First-principles data

DFT (r2SCAN) predicts that Nb3Se4 (P6_3/m) (T/K = 300) has a median heat-carrier speed in the least thermally conductive direction of 1.9 km s⁻¹ and a median τ_ph (heat carriers, lowest-κ direction) of 22 ps.
r²SCAN+U+rVV10 gives FeSn2(BO3)2 (C2/m) (at 300 K) a median v_g of heat-carrying phonons along the κ_max direction of 1.8 km s⁻¹ and a median relaxation time of heat-carrying phonons along the highest-κ direction of 6.6 ps.
DFT (r2SCAN) gives VCu3O6 (Cmc2_1) (T/K = 300) a median heat-carrier speed in the least thermally conductive direction of 1.8 km s⁻¹.
r²SCAN+rVV10 predicts that Al2BiSe4 (P4/nnc) (T/K = 300) has a median heat-carrier speed in the least thermally conductive direction of 1.2 km s⁻¹ and a median τ_ph (heat carriers, lowest-κ direction) of 54 ps.
r²SCAN+U predicts that FeAu3O6 (C2/m) (at 300 K) has a median v_g of heat-carrying phonons along the κ_max direction of 2.5 km s⁻¹ and a median relaxation time of heat-carrying phonons along the highest-κ direction of 20 ps.
DFT (r2SCAN) gives α-ZnP2O6 (T/K = 300) a median v_g of heat-carrying phonons along the κ_max direction of 3.0 km s⁻¹ and a median relaxation time of heat-carrying phonons along the highest-κ direction of 1.6 ps.
r²SCAN+rVV10 gives Sc2GeBr2 (R-3m) (T/K = 600) a median v_g of heat-carrying phonons along the κ_max direction of 1.9 km s⁻¹ and a median relaxation time of heat-carrying phonons along the highest-κ direction of 6.5 ps.
DFT (r2SCAN) predicts that alpha-PrB3O6 (T/K = 300) has a median v_g of heat-carrying phonons along the κ_max direction of 3.1 km s⁻¹ and a median relaxation time of heat-carrying phonons along the highest-κ direction of 3.2 ps.
r²SCAN+U gives Mn3MgO7 (R-3) (T/K = 600) a median heat-carrier speed in the least thermally conductive direction of 3.5 km s⁻¹ and a median τ_ph (heat carriers, lowest-κ direction) of 25 ps.
r²SCAN+rVV10 predicts that ordered MoSe1.5S0.5 (P3m1) (T/K = 600) has a median heat-carrier speed in the least thermally conductive direction of 1.5 km s⁻¹ and a median τ_ph (heat carriers, lowest-κ direction) of 40 ps.
DFT (r2SCAN) gives Cu3Nb2O8 (P-1) (at 300 K) a median heat-carrier speed in the least thermally conductive direction of 1.7 km s⁻¹ and a median τ_ph (heat carriers, lowest-κ direction) of 13 ps.
DFT (r2SCAN) gives La3AsO3 (C2/m) (T/K = 300) a median heat-carrier speed in the least thermally conductive direction of 1.5 km s⁻¹ and a median τ_ph (heat carriers, lowest-κ direction) of 9.0 ps.